DFT results

V₂Ru (Cmcm, #63) by r2SCAN meta-GGA -> R(450 nm) 62 %, R(550 nm) 62 %, R(633 nm) 61 %, R(650 nm) 61 %